Within r2SCAN+rVV10, SbAs3O6 [P4332, no. 212] is found to have a r2SCAN BTE mean free path Λ_50 at 50% thermal conductivity accumulation at 300 K of 24.0 nm and a Γ_4ph/Γ_total of heat-carrying phonons at 300 K (r2SCAN, BTE) of 6.1 %.